Formula & Symmetry & Functional & Result \\
\hline
tetragonal NiPd5Si3 (nickel palladium silicide) & I-4m2, no. 119 & r²SCAN+rVV10 & unit-cell volume (Z = 2) 264.2 Å³; volume per atom 14.68 Å³ \\
trigonal CsCe12O24 (cesium cerium oxide) & P-3m1, no. 164 & r2SCAN & unit-cell volume 525.4 Å³; number of atoms in the cell 37 \\
SbGaP2 & P-4m2 & PET-OMat-S (machine-learned potential) & unit-cell volume (Z = 1) 101.0 Å³ \\
triclinic C9H9ClN2O2 & P-1, no. 2 & SevenNet-0+D3(BJ) (machine-learned potential) & unit-cell volume (46 atoms) 441.7 Å³; volume per atom 9.601 Å³ \\
KNiCl3 & Pm-3m & r²SCAN+rVV10 & unit-cell volume 108.3 Å³; number of formula units Z 1 \\
orthorhombic BiGa2SbS8 & Cmmm, no. 65 & PBEsol & unit-cell volume 528.5 Å³; number of atoms in the cell 24 \\
rhombohedral ordered Mg0.4Zn0.6Se0.4Te0.6 & R3m, no. 160 & r2SCAN & unit-cell volume (hexagonal axes) 834.4 Å³; number of atoms in the cell 30 \\
rhombohedral In2ZnSiO6 & R3, no. 146 & WC & unit-cell volume (hexagonal axes) 320.7 Å³; number of formula units Z 3; volume per atom 10.69 Å³ \\
WMo2Ru5 & Fmm2 & HSE06 & unit-cell volume (Z = 4) 450.7 Å³ \\
tetragonal intermetallic Zr4Ta4CuAu3 & I4mm, no. 107 & PBEsol & unit-cell volume 439.3 Å³; number of formula units Z 2; volume per atom 18.31 Å³ \\
monoclinic SbBr2Cl & Cc, no. 9 & PBE+D3 & unit-cell volume (16 atoms) 526.6 Å³ \\
monoclinic Au2SiS3 & Cc, no. 9 & r²SCAN+rVV10 & unit-cell volume (Z = 4) 501.4 Å³ \\
rhombohedral ordered Sn0.4Si0.6 & R3m, no. 160 & rev-vdW-DF2 & unit-cell volume (hexagonal axes, 30 atoms) 784.4 Å³ \\
monoclinic Y2ZnPdO6 (yttrium zinc palladium oxide) & P2_1/c, no. 14 & r2SCAN & unit-cell volume 229.2 Å³; number of atoms in the cell 20; volume per atom 11.46 Å³ \\
trigonal AlBN2 & P3m1, no. 156 & LAK & unit-cell volume (4 atoms) 33.23 Å³; volume per atom 8.308 Å³ \\
antifluorite lithium sulphide & - & r2SCAN & unit-cell volume (12 atoms) 186.5 Å³; volume per atom 15.55 Å³ \\
orthorhombic stannous oxide & Pmn2_1, no. 31 & r²SCAN+rVV10 & unit-cell volume (Z = 2) 75.56 Å³; volume per atom 18.89 Å³ \\
SnPtS2Te2 & Imm2 & optPBE-vdW & unit-cell volume 654.8 Å³; number of atoms in the cell 24; volume per atom 27.28 Å³ \\
monoclinic Bi3ScO6 (bismuth scandium oxide) & P2_1/c, no. 14 & r2SCAN & unit-cell volume 292.6 Å³; number of atoms in the cell 20 \\
ZrNi2Cu & I-4m2 & r2SCAN & unit-cell volume 106.0 Å³; number of atoms in the cell 8 \\
tetragonal LaRu2Si2 (lanthanum ruthenium silicide) & I4/mmm, no. 139 & PET-OMAD-S (machine-learned potential) & unit-cell volume 173.8 Å³; number of formula units Z 2 \\
In4AsPSb2 & Cm & SevenNet-l3i5 (machine-learned potential) & unit-cell volume 513.2 Å³; number of formula units Z 2; volume per atom 32.07 Å³ \\
orthorhombic Ga3RbP6O20 & C222_1, no. 20 & r2SCAN & unit-cell volume 1585 Å³; number of atoms in the cell 120; volume per atom 13.21 Å³ \\
GdAlTi15Ge15O48 & R3 & r²SCAN+U+rVV10 & unit-cell volume (hexagonal axes) 3214 Å³; number of formula units Z 3 \\